Computed values

Crystal & Space group & System & Theory & Remark & Result \\
\hline
Ag2HfS3 & C2/m & - & r2SCAN & - & computed bandgap energy 1.4 eV \\
orthorhombic MnFeGe & Pmmn & - & rev-vdW-DF2+SOC & - & magnetization M 1.6 μB per atom \\
CaPbTeO6 & P312 & - & r2SCAN & - & NN Te–O separation 1.94 angstrom; NN Pb–O separation 2.17 angstrom; NN Ca–O separation 2.41 angstrom \\
orthorhombic Li$_2$CdGeSe$_2$Te$_2$ & Fmm2 & - & rVV10 & - & computed bandgap energy 0.4 eV \\
ZrSe3 & P21/m & N on Se's site, site 2e at 0.61 0.25 0.83, in the growth that favours it most & r2SCAN+rVV10 with HSE06 band edges & - & defect formation energy at mid-gap 2.65 eV \\
V2Co & I4/mcm & - & PBEsol & - & bulk modulus 225 GPa \\
orthorhombic Y$_3$MgRhIr$_2$Sn$_2$ & Amm2 & - & r2SCAN & - & NN Rh–Sn separation 2.71 angstrom; NN Mg–Rh separation 2.77 angstrom; NN Mg–Ir separation 2.80 angstrom; NN Y–Rh separation 2.93 angstrom; NN Y–Ir separation 2.95 angstrom \\
monoclinic BaSr$_2$CaSe$_4$ & P2/m & - & r2SCAN+rVV10 shifted to the HSE06 gap & - & absorption threshold for vertical transitions at α = 1 μm⁻¹ 3.33 eV; computed energy difference ΔE (absorption onset minus band gap) 0.42 eV; absorption threshold for vertical transitions at α = 10 μm⁻¹ 3.65 eV; 589 nm absorption coefficient due to k-conserving transitions 0.00 per μm; theoretical maximum power conversion efficiency of a 0.5 μm thick solar cell from direct absorption 2.3 % \\
monoclinic La$_2$ZnGa$_2$ & C2/m & - & r2SCAN & - & magnetization 0.026 T; spin polarization of the density of states at the Fermi level 42 % \\
ScFe4P2 & P42/mnm & (100) surface, 10.2 Å film & PBEsol & - & surface energy γ 2.8 J/m^2 \\
Sr2AgZn7 & P-4m2 & (001) surface, ending in Zn over 2 Zn & r2SCAN & - & vacuum work function 4.1 eV \\
Ag5Cu3 & Amm2 & - & r2SCAN & - & cell parameter a 2.865 angstrom; lattice constant b 5.771 angstrom; c lattice constant 14.67 angstrom; volumetric mass density 9.994 g/cm^3; mean nearest-neighbor separation 2.628 angstrom \\
orthorhombic Na$_3$MoO$_3$N & Pmn2$_1$ & free carriers (electrons) & r2SCAN+SOC & - & highest power factor normalised by the relaxation time at 300 K 15 ×10¹⁰ W/(m K² s); highest power factor normalised by the relaxation time at 600 K 20 ×10¹⁰ W/(m K² s); highest power factor normalised by the relaxation time at 900 K 19 ×10¹⁰ W/(m K² s) \\
orthorhombic Na$_2$Ce$_2$Cl$_7$ & Imm2 & - & r2SCAN+U & - & hole effective mass along the a axis 13 mₑ \\
Sr5Nb5O17 & Pnnm & - & r2SCAN & - & ΔE$_f$ -3.2 eV/atom \\
tetragonal Nb$_5$Sb$_4$ & I4/m & - & r2SCAN & - & ħω_p 2.8 eV; v$_F$,rms 0.35 ×10⁶ m/s; spin-summed density of states at the Fermi energy 0.51 per eV per atom; EPC constant λ 0.37; transport EPC parameter 0.37; phonon energy at 50% of the integrated transport EPC strength λ$_{tr}$ 16 meV \\
orthorhombic CaFeIr & Imma & - & r2SCAN & - & elastic stiffness constant C$_{44}$ 51.9 GPa; elastic stiffness constant C$_{55}$ 67.1 GPa; elastic stiffness constant C$_{66}$ 38.7 GPa \\
1T-HfTe$_2$ & P$\bar{3}$m1 & uniaxial strain ∥ [11$\bar{2}$0]: -0.8% & HSE06+D3(BJ) & - & density of states N(E) averaged over approximately E$_F$ ± 0.2 eV 0.101 states/eV per atom \\
β-Nb$_2$N & P$\bar{3}$1m & - & r2SCAN & - & width of the hyperbolic energy window 0.00 eV; metric chroma (C*) 2; L* 79; a* 1; b* 2; minimum plasma frequency over polarization directions 3.55 eV \\
Y6RhS5 & C2/m & - & r2SCAN & - & volumetric mass density 5.07 g/cm^3; energy relative to competing phases 3 meV per atom; atomisation energy per atom 5.77 eV/atom; DOS at E$_F$ 0.54 per eV per atom \\
Bi2Ge3O9 & P63/m & Pb on Bi's site & HSE06 & - & trap level E$_t$ − E$_v$ (1+/0) 0.74 eV; trap depth E$_c$ − E$_t$ (1+/0) 3.79 eV; trap level E$_t$ − E$_v$ (0/1-) 1.02 eV; trap depth E$_c$ − E$_t$ (0/1-) 3.51 eV \\
monoclinic SnSe$_3$ & P2$_1$/m & p-type carriers & r2SCAN+SOC & The undoped crystal's own electrons and holes change the coefficient by 10 μV/K or more up to 10²⁰ per cm³ at 300 K, up to 10²⁰ at 600 K and up to 10²¹ at 900 K, and the second set's often at heavier doping and lower temperature too. Those values hang on the overlap, and on giving electrons and holes the same relaxation time. r2SCAN can close a real gap. HSE06 gives these bands no gap & highest power factor normalised by the relaxation time at 300 K 3.1 ×10¹⁰ W/(m K² s); highest power factor normalised by the relaxation time at 600 K 8.3 ×10¹⁰ W/(m K² s); highest power factor normalised by the relaxation time at 900 K 10 ×10¹⁰ W/(m K² s) \\
trigonal Cs$_3$RbTl$_2$H$_6$ & P$\bar{3}$m1 & - & r2SCAN+rVV10 & - & effective hole mass parallel to the ab plane 0.91 mₑ; hole eff. mass (c direction) 0.30 mₑ \\
BiCuS & Pnma & - & r2SCAN & - & atomic volume 24 A^3/atom \\